At the PET-MAD-S 1.6 (machine-learned potential) level, BeCu2SiSe4 (Amm2, orthorhombic) shows a cell volume V (16 atoms) of 316.3 Å³.

According to rVV10, MoNbS4 (Amm2, orthorhombic) has a conventional cell volume of 231.7 Å³ and a number of formula units Z of 2.

According to r2SCAN, NdCu2Ga2 (I4/mmm) has a conventional cell volume of 177.3 Å³ and a number of atoms in the cell of 10.

At the LDA level, LaBiAl2O6 (P4_2/mcm, tetragonal) shows a volume of the conventional unit cell of 209.5 Å³ and a number of atoms in the cell of 20.

At the PET-OMAD-S (machine-learned potential) level, TaHfWMo (F-43m, cubic) shows a conventional cell volume of 272.7 Å³ and a number of formula units Z of 4.

At the PBE level, tetragonal YO(OH) shows a unit-cell volume (16 atoms) of 171.5 Å³ and a volume per atom of 10.72 Å³.

At the SOGGA level, Nb3Ga2 (P4/mbm, tetragonal) shows a unit-cell volume of 162.7 Å³, a number of atoms in the cell of 10 and a volume per atom of 16.27 Å³.

According to r2SCAN, La4Rh3Au (Pmm2, orthorhombic) has a conventional cell volume (Z = 1) of 196.6 Å³.

At the SevenNet-l3i5 (machine-learned potential) level, Y3RuZn2 (P4/mmm) shows a conventional cell volume (Z = 1) of 130.8 Å³.

According to PBE+D3(BJ), S (Cmmm, orthorhombic) has a unit cell volume of 32.87 Å³, a number of atoms in the cell of 2 and a volume per atom of 16.43 Å³.

According to r2SCAN, Sc4AlIn3O12 (P-1) has a cell volume (20 atoms) of 225.3 Å³ and a volume per atom of 11.27 Å³.

At the PBEsol level, LaAg2Zn2 (Fmmm, orthorhombic) shows a volume of the conventional unit cell (Z = 4) of 401.5 Å³.

At the PBEsol level, Sn5C4Ge (R3m, rhombohedral) shows a unit cell volume (hexagonal axes) of 538.7 Å³, a number of formula units Z of 3 and a volume per atom of 17.96 Å³.

At the r2SCAN level, MnCo3NiAl5 (R3m, rhombohedral) shows a volume of the conventional unit cell (hexagonal axes) of 362.4 Å³ and a number of formula units Z of 3.

At the r2SCAN level, Ni2TiSn (P6_3/mmc, hexagonal) shows a cell volume V of 116.3 Å³, a number of atoms in the cell of 8 and a volume per atom of 14.54 Å³.

At the rev-vdW-DF2 level, WAl3 (I4/mmm, tetragonal) shows a cell volume V of 120.8 Å³ and a number of formula units Z of 2.

According to r2SCAN-L, TiPt4Cu (F-43m, cubic) has a unit-cell volume (Z = 4) of 397.5 Å³ and a volume per atom of 16.56 Å³.

According to r2SCAN+U, Ba2Sr6Ti5Re3O24 (Cmm2, orthorhombic) has a cell volume V (80 atoms) of 990.4 Å³ and a volume per atom of 12.38 Å³.

At the MS-B86bl level, WNi3Mg2 (P4/mmm, tetragonal) shows a cell volume V (Z = 1) of 80.99 Å³.

According to PBE, Cu2In2Bi (P3m1, trigonal) has a unit cell volume of 220.8 Å³, a number of formula units Z of 2 and a volume per atom of 22.08 Å³.

At the PBE level, Ta4VFe5B5 (Pmmn, orthorhombic) shows a volume of the unit cell of 323.1 Å³ and a number of atoms in the cell of 30.

At the r2SCAN level, CaTiSeO6 (P-31m, trigonal) shows a unit cell volume (Z = 2) of 227.4 Å³.

At the LDA level, W2IrCo (Pmmm, orthorhombic) shows a cell volume V of 54.26 Å³ and a number of atoms in the cell of 4.

At the r2SCAN level, Sc2ZnSb4 (P-4m2) shows a unit cell volume (7 atoms) of 170.5 Å³ and a volume per atom of 24.35 Å³.